Computed values

According to r²SCAN+rVV10, CaScSb (space group I4/mmm) has an ε″ (interband, 3 eV) of 11 and an ε″ (interband, 5 eV) of 7.8.
According to rev-vdW-DF2, HgSnS2 (space group No. 123) has a ΔEf of -0.36 eV atom⁻¹.